DFT results

Task: estimate the DFT-r2SCAN result for La2Rh3ZnP4 in P-4m2.
Answer: E above hull 42 meV atom⁻¹, cohesive energy (E_coh) 5.04 eV atom⁻¹, DOS at the Fermi level 0.31 per eV per atom, bare Sommerfeld coefficient 7.4 mJ/(mol K²) and density 7.46 g/cm³

Q: What does DFT-r2SCAN give for MnPt8Ga2 in C2/m?
A: The E above hull is 84 meV atom⁻¹, the cohesive energy (E_coh) is 5.38 eV atom⁻¹, the DOS at the Fermi level is 0.69 per eV per atom, the bare Sommerfeld coefficient is 17.9 mJ/(mol K²), the density is 17.59 g/cm³ and the formation energy with SOC is -0.409 eV atom⁻¹.

Task: estimate the DFT-r2SCAN result for La2Pd2Ag in #127.
Answer: E above hull 10 meV atom⁻¹, cohesive energy (E_coh) 4.50 eV atom⁻¹, DOS at the Fermi level 0.74 per eV per atom, bare Sommerfeld coefficient 8.70 mJ/(mol K²) and density 8.21 g/cm³

Task: estimate the PBEsol+DMFT result for CaPdP in #38.
Answer: electronic specific heat coefficient Cel/T 3.129 mJ/(mol K²)

Task: estimate the r2SCAN, harmonic result for Na3LiMo6Se8 in P-1.
Answer: ω_upper/ω_lower of the lowest phonon gap (r2SCAN, 1 if none) 1.24, zero-point energy (r2SCAN) 34.8 meV atom⁻¹ and S_vib(298 K, r2SCAN) 562 J/(mol K)

Q: What does r2SCAN, quasi-harmonic to first order, at constant pressure, with the electrons' part, if any give for Mn3AlC in #221?
A: The heat capacity at constant pressure at room temperature (r2SCAN) is 106.5 J/(mol K).
When Mn3AlC (Pm-3m) is measured, the heat capacity is 124.4 J/(mol K) (305.15 K).

Q: What does PET-MAD, harmonic, at constant volume, on a structure that the potential relaxed and DFT didn't give for Mg3O2S in #71?
A: The harmonic heat capacity at 298 K by a learned potential is 118.2 J/(mol K).

Task: estimate the DFT-r2SCAN result for Ta2Pd9Zn in #123.
Answer: E above hull 10 meV atom⁻¹, cohesive energy (E_coh) 5.00 eV atom⁻¹, DOS at the Fermi level 0.18 per eV per atom, bare Sommerfeld coefficient 5.2 mJ/(mol K²), density 12.78 g/cm³ and formation energy with SOC -0.473 eV atom⁻¹

Q: What does DFT-r2SCAN give for Ti4Pd5Cu in #123?
A: The E above hull is 83 meV atom⁻¹, the cohesive energy (E_coh) is 4.79 eV atom⁻¹, the DOS at the Fermi level is 0.58 per eV per atom, the bare Sommerfeld coefficient is 13.7 mJ/(mol K²) and the density is 8.59 g/cm³.

Q: What does DFT-PBEsol give for RuB in #187?
A: The wavenumber of the lowest-lying optical phonon at the Brillouin zone centre (negative if imaginary) is 554.0 1/cm, the mean linear thermal expansivity at room temperature is 4.871 ×10⁻⁶ K⁻¹, the α⊥c(300 K) is 4.938 ×10⁻⁶ K⁻¹, the CTE ∥ c at room temperature is 4.738 ×10⁻⁶ K⁻¹, the mean Gruneisen parameter ⟨γ⟩ (300 K) is 1.567 and the isobaric heat capacity at room temperature is 37.16 J/(mol K).

Q: What does DFT-r2SCAN give for Ti5AuIn2 in #139?
A: The E above hull is 72 meV atom⁻¹, the cohesive energy (E_coh) is 4.21 eV atom⁻¹, the DOS at the Fermi level is 0.75 per eV per atom, the bare Sommerfeld coefficient is 14.08 mJ/(mol K²), the density is 7.63 g/cm³ and the formation energy with SOC is -0.271 eV atom⁻¹.

Task: estimate the r2SCAN+rVV10 result for Ba6TeS4 in #63.
Answer: Cv(50 K) 130 J/(mol K), Cv(100 K) 212 J/(mol K), Cv(200 K) 255 J/(mol K), Cv(298 K) 265 J/(mol K), Cv(600 K) 272 J/(mol K) and Cv(1000 K) 274 J/(mol K)

Task: estimate the PBEsol+DMFT result for Hf4MoIr3 in #139.
Answer: electronic specific heat coefficient Cel/T 7.328 mJ/(mol K²)

Task: estimate the PBEsol+DMFT result for NbTiCo10 in P312 (at 1.5 GPa).
Answer: electronic specific heat coefficient Cel/T 94.93 mJ/(mol K²)

Q: What does DFT-r2SCAN give for SrCaZn2Si2 in #164?
A: The E above hull is 0.0 meV atom⁻¹, the cohesive energy (E_coh) is 3.22 eV atom⁻¹, the DOS at the Fermi level is 0.16 per eV per atom, the bare Sommerfeld coefficient is 2.28 mJ/(mol K²) and the density is 3.89 g/cm³.

Task: estimate the r2SCAN+U result for Tl2FeHfO6 in #146.
Answer: E above hull 141 meV atom⁻¹, DOS at the Fermi level 0.12 per eV per atom, bare Sommerfeld coefficient 2.9 mJ/(mol K²), density 9.64 g/cm³ and formation energy with SOC -1.816 eV atom⁻¹

Task: estimate the DFT-r2SCAN result for Sr8Pt2Au3 in #65.
Answer: E above hull 53 meV atom⁻¹, cohesive energy (E_coh) 3.44 eV atom⁻¹, DOS at the Fermi level 0.61 per eV per atom, bare Sommerfeld coefficient 18.6 mJ/(mol K²), density 6.64 g/cm³ and formation energy with SOC -0.658 eV atom⁻¹

Q: What does DFT-r2SCAN give for Co2NiPtAl4 in R-3m?
A: The E above hull is 7 meV atom⁻¹, the cohesive energy (E_coh) is 4.98 eV atom⁻¹, the DOS at the Fermi level is 0.21 per eV per atom, the bare Sommerfeld coefficient is 3.92 mJ/(mol K²), the density is 8.01 g/cm³ and the formation energy with SOC is -0.706 eV atom⁻¹.

Q: What does PBEsol+DMFT give for WMo2S2Te4 in #156?
A: The electronic specific heat coefficient Cel/T is 1.584 mJ/(mol K²).

Q: What does DFT-r2SCAN give for VCrIrAl in F-43m?
A: The E above hull is 48 meV atom⁻¹, the cohesive energy (E_coh) is 5.26 eV atom⁻¹, the DOS at the Fermi level is 0.51 per eV per atom, the bare Sommerfeld coefficient is 4.84 mJ/(mol K²), the density is 10 g/cm³ and the formation energy with SOC is -0.542 eV atom⁻¹.

Task: estimate the PBEsol+DMFT result for CrIr7 in #225 (+3% biaxial strain in the (111) plane).
Answer: electronic specific heat coefficient Cel/T 37.384 mJ/(mol K²)

Q: What does DFT-r2SCAN give for Ca2LaNi in #63?
A: The E above hull is 53 meV atom⁻¹, the cohesive energy (E_coh) is 3.27 eV atom⁻¹, the DOS at the Fermi level is 0.98 per eV per atom, the bare Sommerfeld coefficient is 9.20 mJ/(mol K²) and the density is 3.67 g/cm³.

Q: What does PBEsol+DMFT give for CrCo3 in #139?
A: The electronic specific heat coefficient Cel/T is 27.748 mJ/(mol K²).

Task: estimate the r2SCAN+rVV10 result for MnCl6F2 in #12.
Answer: E above hull 106 meV atom⁻¹, cohesive energy (E_coh) 2.52 eV atom⁻¹, DOS at the Fermi level 0.39 per eV per atom, bare Sommerfeld coefficient 8.28 mJ/(mol K²) and density 2.63 g/cm³

Q: What does DFT-r2SCAN give for melt-quenched amorphous Zr66.7Co16.6Fe16.6 (remark: a learned potential made the glass)?
A: The S_vib(300 K) is 4.56 k_B per atom and the zero point energy EZP is 26.1 meV atom⁻¹.

Q: What does r2SCAN+rVV10, harmonic, at constant volume give for In7AlAs8 in F-43m?
A: The harmonic heat capacity CV at 298 K (r2SCAN) is 376 J/(mol K).

Q: What does DFT-r2SCAN give for V2Mo4Ge3C3 in #15?
A: The E above hull is 78 meV atom⁻¹, the cohesive energy (E_coh) is 5.76 eV atom⁻¹, the DOS at the Fermi level is 0.54 per eV per atom, the bare Sommerfeld coefficient is 15.1 mJ/(mol K²) and the density is 8.03 g/cm³.

Q: What does DFT-r2SCAN give for RuAl2 in #139?
A: The E above hull is 20 meV atom⁻¹, the cohesive energy (E_coh) is 5.24 eV atom⁻¹, the DOS at the Fermi level is 0.04 per eV per atom, the bare Sommerfeld coefficient is 0.24 mJ/(mol K²) and the density is 6.26 g/cm³.
When RuAl2 (Fddd) is measured, the density is 6.206 g/cm³ (X-ray).

Task: estimate the DFT-r2SCAN result for HfCuAu2 in #59.
Answer: E above hull 42 meV atom⁻¹, cohesive energy (E_coh) 4.69 eV atom⁻¹, DOS at the Fermi level 0.40 per eV per atom, bare Sommerfeld coefficient 3.72 mJ/(mol K²), density 15.76 g/cm³ and formation energy with SOC -0.440 eV atom⁻¹

Q: What does DFT-r2SCAN give for CaLaSn6 in #123?
A: The E above hull is 28 meV atom⁻¹, the cohesive energy (E_coh) is 3.66 eV atom⁻¹, the DOS at the Fermi level is 0.44 per eV per atom, the bare Sommerfeld coefficient is 8.32 mJ/(mol K²), the density is 6.82 g/cm³ and the formation energy with SOC is -0.458 eV atom⁻¹.

Task: estimate the r2SCAN+rVV10 result for TiP2O6F2 in #147.
Answer: Cv(50 K) 28 J/(mol K), Cv(100 K) 73 J/(mol K), Cv(200 K) 138 J/(mol K), Cv(298 K) 177 J/(mol K), Cv(600 K) 235 J/(mol K) and Cv(1000 K) 258 J/(mol K)

Task: estimate the DFT-r2SCAN result for MnNi3 in #65.
Answer: E above hull 92 meV atom⁻¹, cohesive energy (E_coh) 4.41 eV atom⁻¹, DOS at the Fermi level 0.68 per eV per atom, bare Sommerfeld coefficient 6.40 mJ/(mol K²) and density 8.51 g/cm³